Simulation summary

* SnAu₁₄As (Amm2): r2SCAN As 4s orbital occupancy per atom 1.9, band center ε_4s − E_F of occupied As states -10.86 eV, As 4p orbital occupancy per atom 3.5, band center ε_4p − E_F of occupied As states -4.19 eV
* GaPtTi (Cm): r2SCAN Ga 4p orbital occupancy per atom 2.5, barycentre of the filled part of the Ga 4p band referenced to the valence band edge E_v -3.14 eV
* TcNiF₆ (R3̄): r²SCAN+U Ni 3d orbital occupancy per atom 8.1, barycentre of the filled part of the Ni 3d band referenced to the valence band edge E_v -2.75 eV, Tc 4d orbital occupancy per atom 4.5, barycentre of the filled part of the Tc 4d band referenced to the valence band edge E_v -3.24 eV, F 2p orbital occupancy per atom 5.6, barycentre of the filled part of the F 2p band referenced to the valence band edge E_v -4.31 eV
* Ni₂₀Mn₃P₆ (Fm3̄m): r2SCAN Mn 3d orbital occupancy per atom 5.5, band center ε_3d − E_F of occupied Mn states -3.17 eV, Ni 3d orbital occupancy per atom 8.9, band center ε_3d − E_F of occupied Ni states -2.28 eV, P 3p orbital occupancy per atom 3.8, band center ε_3p − E_F of occupied P states -6.26 eV
* SnNa₆O₅ (I4mm): r2SCAN Sn 5s orbital occupancy per atom 0.7, barycentre of the filled part of the Sn 5s band referenced to the valence band edge E_v -5.39 eV, Sn 5p orbital occupancy per atom 1.0, barycentre of the filled part of the Sn 5p band referenced to the valence band edge E_v -2.82 eV, O 2p orbital occupancy per atom 5.3, barycentre of the filled part of the O 2p band referenced to the valence band edge E_v -1.33 eV
* Ca2Pt3CuSb4 (P-4m2): r2SCAN Sb 5p orbital occupancy per atom 3.7, band center ε_5p − E_F of occupied Sb states -3.86 eV
* MgSe (P42/mnm): r²SCAN+rVV10 Se 4p orbital occupancy per atom 5.4, barycentre of the filled part of the Se 4p band referenced to the valence band edge E_v -1.44 eV
* ReAm₆O₁₂ (R3̄): r2SCAN Am 6d orbital occupancy per atom 1.2, band center ε_6d − E_F of occupied Am states -4.91 eV, Am 5f orbital occupancy per atom 6.2, band center ε_5f − E_F of occupied Am states -1.10 eV, Re 5d orbital occupancy per atom 4.2, band center ε_5d − E_F of occupied Re states -5.30 eV
* Rb2ZrS3 (Cmcm): r²SCAN+rVV10 Rb 4p orbital occupancy per atom 6.0, barycentre of the filled part of the Rb 4p band referenced to the valence band edge E_v -10.36 eV, Zr 4d orbital occupancy per atom 2.7, S 3p orbital occupancy per atom 4.9, barycentre of the filled part of the S 3p band referenced to the valence band edge E_v -1.61 eV
* TiLu₂O₅ (C2/c): r2SCAN O 2p orbital occupancy per atom 4.9, barycentre of the filled part of the O 2p band referenced to the valence band edge E_v -2.13 eV
* Cs2PtC2 (P-3m1): r2SCAN Cs 5p orbital occupancy per atom 6.0, barycentre of the filled part of the Cs 5p band referenced to the valence band edge E_v -9.48 eV, Pt 5d orbital occupancy per atom 9.1, barycentre of the filled part of the Pt 5d band referenced to the valence band edge E_v -2.03 eV, C 2p orbital occupancy per atom 3.3, barycentre of the filled part of the C 2p band referenced to the valence band edge E_v -3.82 eV
* BaGa12O19 (P63mc): r2SCAN Ba 5p orbital occupancy per atom 5.9, barycentre of the filled part of the Ba 5p band referenced to the valence band edge E_v -9.68 eV, Ga 4s orbital occupancy per atom 0.5, barycentre of the filled part of the Ga 4s band referenced to the valence band edge E_v -5.72 eV, Ga 4p orbital occupancy per atom 0.7, barycentre of the filled part of the Ga 4p band referenced to the valence band edge E_v -3.59 eV